Computed values

With HSE, we obtain for Ni3Pa2O8 (space group C2/m) a calculated bandgap energy of 4.00 eV.